With r2SCAN meta-GGA, we obtain for CaLaH<sub>5</sub> in R3m an ion-clamped dielectric constant (r²SCAN) of 5.41.
With r2SCAN meta-GGA, we obtain for Mg<sub>2</sub>SnS<sub>4</sub> in I-4 an ion-clamped dielectric constant (r²SCAN) of 4.40.
With r2SCAN meta-GGA, we obtain for K<sub>2</sub>NaGaP<sub>2</sub> in Ibam an ion-clamped dielectric constant (r²SCAN) of 5.75.
Calculations on chalcopyrite CuGaS2 in I-42d with r2SCAN meta-GGA yield an ion-clamped dielectric constant (r²SCAN) of 7.43. In experiments on it, the electronic permittivity is 6.15 (chalcopyrite).
With r2SCAN meta-GGA, we obtain for K2NiF4-type Cs<sub>2</sub>CdCl<sub>4</sub> in I4/mmm an ion-clamped dielectric constant (r²SCAN) of 2.78.
With r2SCAN meta-GGA, we obtain for Pb2CdO2I2 in C2/m an ion-clamped dielectric constant (r²SCAN) of 5.78.
With r2SCAN meta-GGA, we obtain for KH<sub>4</sub>BO<sub>4</sub> in I-4 an ion-clamped dielectric constant (r²SCAN) of 2.23.
With r2SCAN meta-GGA, we obtain for Ag<sub>3</sub>NbTe<sub>4</sub> in P-43m an ion-clamped dielectric constant (r²SCAN) of 7.20.
With r2SCAN meta-GGA, we obtain for LaLuO3 in Pnma an ion-clamped dielectric constant (r²SCAN) of 4.37.
With r2SCAN meta-GGA, we obtain for Rb<sub>2</sub>KNaO<sub>2</sub> in Ibam an ion-clamped dielectric constant (r²SCAN) of 3.14.
Calculations on beta-cristobalite SiO2 in I-42d with r2SCAN meta-GGA yield an ion-clamped dielectric constant (r²SCAN) of 2.13. As measured, SiO2 (phase not stated) has an electronic permittivity of 2.3 (square of refractive index).
With r2SCAN meta-GGA, we obtain for KHP<sub>2</sub>O<sub>6</sub> in C2 an ion-clamped dielectric constant (r²SCAN) of 2.24.
Calculations on chalcopyrite ZnSiAs<sub>2</sub> with r2SCAN meta-GGA yield an ion-clamped dielectric constant (r²SCAN) of 10.95. In experiments on ZnSiAs2 (I-42d), the electronic permittivity is 10.475 (along c).
With r2SCAN meta-GGA, we obtain for Sn3TeSe5 in P31m an ion-clamped dielectric constant (r²SCAN) of 10.49.
Calculations on Tl<sub>2</sub>HgGeTe<sub>4</sub> in I-42m with r2SCAN meta-GGA yield an ion-clamped dielectric constant (r²SCAN) of 14.16.
Calculations on NaCl-type RbBr with r2SCAN meta-GGA yield an ion-clamped dielectric constant (r²SCAN) of 2.45. When RbBr (Fm-3m) is measured, the electronic permittivity is 2.33.